Within r²SCAN with HSE06 band edges, Li on Ag's site in LiAg2PS4 in I-42m (in the growth that favours it most) is found to have a formation energy with Fermi level at valence band top (charge 0) of 0.01 eV.
Within HSE06, as a correction to r²SCAN+rVV10, the (110) surface of zinc-blende InAs in F-43m is found to have a surface ionisation energy by HSE06 of 5.17 eV and a surface electron affinity by HSE06 at the most stable face of 4.57 eV. In the lab, the (110) surface of InAs (F-43m) shows a surface ionisation energy of 5.31 eV (single crystal, (110) face, 2.5e+15 carriers per cm³, 300 K, photoelectric emission) and a surface electron affinity of 4.9 eV (single crystal, (110) face, photoelectric threshold minus gap).
Cu3RbS5Y2 in Cmcm, orthorhombic was studied in r²SCAN shifted to the HSE06 gap, where its refractive index at 589 nm (along a) equals 2.73, its refractive index at 589 nm (along b) equals 2.76 and its refractive index at 589 nm (along c) equals 2.87.
A random solid solution of Sn0.367Ge0.633 in Fd-3m, cubic was studied in HSE, where its theoretical band gap equals 0.00 eV.